DFT results

crystal, symmetry, theory, vibrational entropy (50 K) [J/(mol K)], vibrational entropy (100 K) [J/(mol K)], vibrational entropy (200 K) [J/(mol K)], vibrational entropy (298 K) [J/(mol K)], vibrational entropy (600 K) [J/(mol K)], vibrational entropy (1000 K) [J/(mol K)]
tetragonal LaBiV2O8, I-4m2, r²SCAN, 31, 89, 197, 281, 458, 604
Eu2PdH4, Pnma, r²SCAN, 28.0, 67.9, 125.3, 168.0, 261.8, 341.6